First-principles data

As measured, MgF2 (rutile, P42/mnm) has a standard entropy of 57.2 J/(mol K) (298 K). As measured, MgF2 (sellaite, P42/mnm) has a heat capacity of 61.59 J/(mol K) (298 K).
Task: estimate the PBEsol, harmonic result for MgF2 in P-31m.
Answer: ratio of upper to lower edge frequency of the lowest phonon band gap (PBEsol, 1 if no gap) 1, zero-point vibrational energy calculated with PBEsol 58.5 meV per atom, S_vib (298 K, PBEsol) 57.6 J/(mol K) and harmonic Cv(298 K) from PBEsol 61.2 J/(mol K)

Q: What does PBEsol, harmonic give for KInTe2 in I4/mcm (element: K)?
A: The ratio of upper to lower edge frequency of the lowest phonon band gap (PBEsol, 1 if no gap) is 1, the zero-point vibrational energy calculated with PBEsol is 17.8 meV per atom, the S_vib (298 K, PBEsol) is 190.8 J/(mol K), the harmonic Cv(298 K) from PBEsol is 97.6 J/(mol K), the average K vibrational frequency (PBEsol) is 97 cm-1 and the DFT-PBEsol per-axis ⟨u²⟩^(1/2) of K at T = 298 K is 0.186 angstrom.

Task: estimate the PBEsol, harmonic result for CsK2Zn3As3 in P-62m (element: K).
Answer: ratio of upper to lower edge frequency of the lowest phonon band gap (PBEsol, 1 if no gap) 1.04, zero-point vibrational energy calculated with PBEsol 22.9 meV per atom, S_vib (298 K, PBEsol) 377.1 J/(mol K), average K vibrational frequency (PBEsol) 94 cm-1, PBEsol average force constant of potassium 21 N/m and DFT-PBEsol per-axis ⟨u²⟩^(1/2) of K at T = 0 K 0.0692 angstrom

Task: estimate the PBEsol, harmonic result for Ru2CuSb in Fm-3m (element: Sb).
Answer: ratio of upper to lower edge frequency of the lowest phonon band gap (PBEsol, 1 if no gap) 1, zero-point vibrational energy calculated with PBEsol 29.7 meV per atom, S_vib (298 K, PBEsol) 135.2 J/(mol K), harmonic Cv(298 K) from PBEsol 94.4 J/(mol K), average Sb vibrational frequency (PBEsol) 166 cm-1 and DFT-PBEsol per-axis ⟨u²⟩^(1/2) of Sb at T = 298 K 0.064 angstrom

Q: What does PBEsol, harmonic give for LiSnP in R3m (element: Li)?
A: The ratio of upper to lower edge frequency of the lowest phonon band gap (PBEsol, 1 if no gap) is 1.84, the zero-point vibrational energy calculated with PBEsol is 35.0 meV per atom, the S_vib (298 K, PBEsol) is 102.9 J/(mol K), the harmonic Cv(298 K) from PBEsol is 68.7 J/(mol K) and the average Li vibrational frequency (PBEsol) is 230 cm-1.

Task: estimate the PBEsol, harmonic result for ThNi3Zn2 in Cmmm (element: Zn).
Answer: ratio of upper to lower edge frequency of the lowest phonon band gap (PBEsol, 1 if no gap) 1, zero-point vibrational energy calculated with PBEsol 28.5 meV per atom, S_vib (298 K, PBEsol) 211.8 J/(mol K), harmonic Cv(298 K) from PBEsol 142.2 J/(mol K), average Zn vibrational frequency (PBEsol) 173 cm-1 and DFT-PBEsol per-axis ⟨u²⟩^(1/2) of Zn at T = 298 K 0.078 angstrom

Q: What does PBEsol, harmonic give for Hg3Te2Br2 in I213?
A: The ratio of upper to lower edge frequency of the lowest phonon band gap (PBEsol, 1 if no gap) is 1.23, the zero-point vibrational energy calculated with PBEsol is 14.4 meV per atom, the S_vib (298 K, PBEsol) is 397.6 J/(mol K) and the harmonic Cv(298 K) from PBEsol is 171.5 J/(mol K).

Q: What does PBEsol, harmonic give for RbOH·H2O in Cmc21?
A: The ratio of upper to lower edge frequency of the lowest phonon band gap (PBEsol, 1 if no gap) is 1.33, the zero-point vibrational energy calculated with PBEsol is 169.6 meV per atom, the S_vib (298 K, PBEsol) is 117.6 J/(mol K) and the harmonic Cv(298 K) from PBEsol is 80.4 J/(mol K).

Task: estimate the PBEsol, harmonic result for LiMnCrO4 in Imma.
Answer: ratio of upper to lower edge frequency of the lowest phonon band gap (PBEsol, 1 if no gap) 1, zero-point vibrational energy calculated with PBEsol 77.4 meV per atom and S_vib (298 K, PBEsol) 98.0 J/(mol K)

Task: estimate the PBEsol, harmonic result for half-Heusler ZrRuTe (element: Te).
Answer: ratio of upper to lower edge frequency of the lowest phonon band gap (PBEsol, 1 if no gap) 1, zero-point vibrational energy calculated with PBEsol 31.7 meV per atom, S_vib (298 K, PBEsol) 95.7 J/(mol K), harmonic Cv(298 K) from PBEsol 70.5 J/(mol K), average Te vibrational frequency (PBEsol) 150 cm-1 and DFT-PBEsol per-axis ⟨u²⟩^(1/2) of Te at T = 298 K 0.063 angstrom

Q: What does PBEsol, harmonic give for Ta2ReTc in Fm-3m?
A: The ratio of upper to lower edge frequency of the lowest phonon band gap (PBEsol, 1 if no gap) is 1, the zero-point vibrational energy calculated with PBEsol is 31.7 meV per atom and the S_vib (298 K, PBEsol) is 126.4 J/(mol K).

Q: What does PBEsol, harmonic give for MgAl2Ge2 in P-3m1 (element: Ge)?
A: The ratio of upper to lower edge frequency of the lowest phonon band gap (PBEsol, 1 if no gap) is 1.1, the zero-point vibrational energy calculated with PBEsol is 35.3 meV per atom, the S_vib (298 K, PBEsol) is 157.5 J/(mol K), the average Ge vibrational frequency (PBEsol) is 146 cm-1, the PBEsol average force constant of germanium is 119 N/m and the DFT-PBEsol per-axis ⟨u²⟩^(1/2) of Ge at T = 0 K is 0.0461 angstrom.

Task: estimate the PBEsol, harmonic result for Ba2PdZrO6 in Fm-3m.
Answer: ratio of upper to lower edge frequency of the lowest phonon band gap (PBEsol, 1 if no gap) 1.36, zero-point vibrational energy calculated with PBEsol 56.9 meV per atom and S_vib (298 K, PBEsol) 229 J/(mol K)

Task: estimate the PBEsol, harmonic result for YAgSe2 in P3m1 (element: Ag).
Answer: ratio of upper to lower edge frequency of the lowest phonon band gap (PBEsol, 1 if no gap) 1, zero-point vibrational energy calculated with PBEsol 22.7 meV per atom, S_vib (298 K, PBEsol) 167.6 J/(mol K), harmonic Cv(298 K) from PBEsol 96.4 J/(mol K), average Ag vibrational frequency (PBEsol) 78 cm-1 and DFT-PBEsol per-axis ⟨u²⟩^(1/2) of Ag at T = 298 K 0.147 angstrom

Task: estimate the PBEsol, harmonic result for K6PdTe2 in P-6.
Answer: ratio of upper to lower edge frequency of the lowest phonon band gap (PBEsol, 1 if no gap) 1, zero-point vibrational energy calculated with PBEsol 15.4 meV per atom, S_vib (298 K, PBEsol) 456.3 J/(mol K) and harmonic Cv(298 K) from PBEsol 221.4 J/(mol K)

Task: estimate the PBEsol, harmonic result for CuBO2 in I-42d.
Answer: ratio of upper to lower edge frequency of the lowest phonon band gap (PBEsol, 1 if no gap) 1, zero-point vibrational energy calculated with PBEsol 91.1 meV per atom and S_vib (298 K, PBEsol) 66.0 J/(mol K)

Q: What does PBEsol, harmonic give for Na2AuP in Cmcm?
A: The ratio of upper to lower edge frequency of the lowest phonon band gap (PBEsol, 1 if no gap) is 1.03, the zero-point vibrational energy calculated with PBEsol is 27.8 meV per atom, the S_vib (298 K, PBEsol) is 152.4 J/(mol K) and the harmonic Cv(298 K) from PBEsol is 94.4 J/(mol K).

Q: What does PBEsol, harmonic give for rock salt YS in Fm-3m (element: Y, at: L)?
A: The ratio of upper to lower edge frequency of the lowest phonon band gap (PBEsol, 1 if no gap) is 1.94, the zero-point vibrational energy calculated with PBEsol is 37.3 meV per atom, the S_vib (298 K, PBEsol) is 59.8 J/(mol K), the harmonic Cv(298 K) from PBEsol is 45.6 J/(mol K), the ω_min(L) (PBEsol, negative if imaginary) is 101 cm-1 and the average Y vibrational frequency (PBEsol) is 133 cm-1.

Task: estimate the PBEsol, harmonic result for KNa2Be3Sb3 in P-62m (element: Na).
Answer: ratio of upper to lower edge frequency of the lowest phonon band gap (PBEsol, 1 if no gap) 1.37, zero-point vibrational energy calculated with PBEsol 39.8 meV per atom, S_vib (298 K, PBEsol) 303.3 J/(mol K), average Na vibrational frequency (PBEsol) 105 cm-1, PBEsol average force constant of sodium 16 N/m and DFT-PBEsol per-axis ⟨u²⟩^(1/2) of Na at T = 0 K 0.0851 angstrom

Task: estimate the PBEsol, harmonic result for TaCO4 in Cmmm.
Answer: ratio of upper to lower edge frequency of the lowest phonon band gap (PBEsol, 1 if no gap) 1.06, zero-point vibrational energy calculated with PBEsol 94.4 meV per atom and S_vib (298 K, PBEsol) 109.2 J/(mol K)

Q: What does PBEsol, harmonic give for ZrAs in Fm-3m (at: L)?
A: The ratio of upper to lower edge frequency of the lowest phonon band gap (PBEsol, 1 if no gap) is 1.41, the zero-point vibrational energy calculated with PBEsol is 30.3 meV per atom, the S_vib (298 K, PBEsol) is 68.4 J/(mol K), the harmonic Cv(298 K) from PBEsol is 47.0 J/(mol K) and the ω_min(L) (PBEsol, negative if imaginary) is 69 cm-1.

Experimentally, NiMoO4 (C2/m) has a standard entropy of 117.6 J/(mol K).
Q: What does PBEsol, harmonic give for wolframite-type NiMoO4 in P2/c?
A: The ratio of upper to lower edge frequency of the lowest phonon band gap (PBEsol, 1 if no gap) is 1.04, the zero-point vibrational energy calculated with PBEsol is 70.6 meV per atom and the S_vib (298 K, PBEsol) is 103.2 J/(mol K).

Task: estimate the PBEsol, harmonic result for Li3InCl6 in Fmmm.
Answer: ratio of upper to lower edge frequency of the lowest phonon band gap (PBEsol, 1 if no gap) 1, zero-point vibrational energy calculated with PBEsol 33.5 meV per atom, S_vib (298 K, PBEsol) 326 J/(mol K) and harmonic Cv(298 K) from PBEsol 232 J/(mol K)

Task: estimate the PBEsol, harmonic result for PmErIn2Te4 in R-3m.
Answer: ratio of upper to lower edge frequency of the lowest phonon band gap (PBEsol, 1 if no gap) 1, zero-point vibrational energy calculated with PBEsol 15.7 meV per atom, S_vib (298 K, PBEsol) 393.6 J/(mol K) and harmonic Cv(298 K) from PBEsol 196.8 J/(mol K)